1. Cd<sub>2</sub>Mn<sub>2</sub>SeTe<sub>3</sub> (P3m1, no. 156): r2SCAN+rVV10 (remark: not the ground state) magnetization M 1.2 μB per atom
2. Lu<sub>2</sub>YSiC (Cmcm, no. 63): DFT (r2SCAN) magnetization M 0.2 μB per atom
3. L12 LiAl<sub>3</sub>: DFT (r2SCAN) magnetization M 0.0 μB per atom
4. Ba2MnTaO6 (I4/mmm): DFT (r2SCAN) magnetization M 0.0 μB per atom
5. Cu2CoI4 (Fmm2), +0.75% biaxial strain in the (001) plane: DFT-PBEsol magnetization M 0.0 μB per atom
6. rhombohedral NiF3 (R-3c): WC magnetization M 0.3 μB per atom
7. SmSnO (P4/nmm, no. 129): DFT-PBEsol magnetization M 1.8 μB per atom
8. BaCaCuS3 (C2/m): DFT (r2SCAN) magnetization M 0.0 μB per atom
9. KEuVO<sub>4</sub> (Cmcm, no. 63): DFT (r2SCAN) magnetization M 1.0 μB per atom
10. YCr2AlO6 (R3), R3 order with 50% unlike pairs: DFT (r2SCAN) (remark: not the ground state) magnetization M 0.6 μB per atom
11. MnFe<sub>3</sub> (P4/mmm, no. 123): DFT (r2SCAN) magnetization M 0.0 μB per atom
12. Ba<sub>8</sub>Sb<sub>10</sub>O<sub>27</sub> (R-3, no. 148): DFT (r2SCAN) magnetization M 0.0 μB per atom